According to r2SCAN shifted to the HSE06 gap, tetragonal CaSe2 (I4/mcm) has a n(E ⊥ c) at 589 nm of 3.09 and a nc(589 nm) of 2.37.
According to r2SCAN+rVV10 shifted to the HSE06 gap, C28H36N2 (P-1) has a refractive index at 589 nm in a direction 23° from the b axis of 1.56, a refractive index n for 589 nm light polarised almost normal to the a–b plane of 1.77 and a 589 nm refractive index along an indicatrix axis inclined at 12° to a of 1.79.
At the r2SCAN+U shifted to the HSE06 gap level, orthorhombic VAlMgO4 (Imma) shows a refractive index at 589 nm for light polarized along a of 1.85, a refractive index nb at 589 nm of 1.90 and a nc(589 nm) of 1.93.
At the r2SCAN shifted to the HSE06 gap level, monoclinic GeRuTe (P21/c) shows a 589 nm refractive index along an indicatrix axis inclined at 13° to a of 4.24, a refractive index at 589 nm at 15° to the c axis of 4.69 and a refractive index nb at 589 nm of 4.98.
At the r2SCAN shifted to the HSE06 gap level, monoclinic MgAg3F6 (P21/c) shows a 589 nm refractive index along an indicatrix axis inclined at 54° to a of 1.70, a refractive index nb at 589 nm of 1.77 and a refractive index at 589 nm at 25° to the c axis of 1.65.
At the r2SCAN shifted to the HSE06 gap level, monoclinic TaBiO4 (C2/c) shows a refractive index at 589 nm at 23° to the c axis of 2.03, a refractive index nb at 589 nm of 2.36 and a 589 nm refractive index along an indicatrix axis inclined at 45° to a of 2.37.
According to r2SCAN+rVV10 shifted to the HSE06 gap, monoclinic PaNaBr6 (C2/m) has a refractive index at 589 nm at 53° to the c axis of 1.97, a refractive index nb at 589 nm of 1.97 and a 589 nm refractive index along an indicatrix axis inclined at 35° to a of 1.99.
At the r2SCAN shifted to the HSE06 gap+SOC level, monoclinic AlBiO3 (C2/c) shows a refractive index nb at 589 nm of 2.47, a refractive index at 589 nm at 5° to the c axis of 2.53 and a RI at 589 nm (almost normal to the bc plane) of 2.54.
At the r2SCAN+U shifted to the HSE06 gap level, triclinic V3CoO8 (P1) shows a refractive index at 589 nm at 42° to the c axis of 2.03, a 589 nm refractive index along an indicatrix axis inclined at 42° to a of 2.07 and a refractive index at 589 nm in a direction 7° from the b axis of 2.10.
At the r2SCAN+U+rVV10 shifted to the HSE06 gap level, monoclinic TiCsCl3 (C2/m) shows a refractive index at 589 nm for light polarized along a of 1.78, a refractive index nb at 589 nm of 1.79 and a nc(589 nm) of 1.94.
At the r2SCAN+rVV10 shifted to the HSE06 gap level, monoclinic Ba3Si2P4 (C2/c) shows a RI at 589 nm (almost normal to the bc plane) of 3.33, a refractive index nb at 589 nm of 3.41 and a refractive index at 589 nm at 4° to the c axis of 3.42.
At the r2SCAN shifted to the HSE06 gap level, monoclinic Tc2PdCsO8 (C2/m) shows a refractive index at 589 nm at 5° to the c axis of 2.44, a RI at 589 nm (almost normal to the bc plane) of 2.70 and a refractive index nb at 589 nm of 3.67.
According to r2SCAN+rVV10 shifted to the HSE06 gap, Ra2HgO2Br2 (C2/m) has a refractive index nb at 589 nm of 1.91, a refractive index n for 589 nm light polarised almost normal to the a–b plane of 1.92 and a 589 nm refractive index along an indicatrix axis inclined at 5° to a of 2.00.
At the r2SCAN shifted to the HSE06 gap level, rhombohedral SnTaP3O12 (R3c) shows a n(E ⊥ c) at 589 nm of 1.68 and a nc(589 nm) of 1.67.
At the r2SCAN shifted to the HSE06 gap+SOC level, KBi(SO4)Cl2 (P212121) shows a refractive index at 589 nm for light polarized along a of 1.81, a refractive index nb at 589 nm of 1.86 and a nc(589 nm) of 1.89.
According to r2SCAN shifted to the HSE06 gap, rhombohedral TaScMg2O6 (R3) has a n(E ⊥ c) at 589 nm of 1.99 and a nc(589 nm) of 1.94.